Computed values

compound	symmetry	functional	formation energy [eV per atom]
Sr2CoAuIn4	Amm2	HSE06	-0.3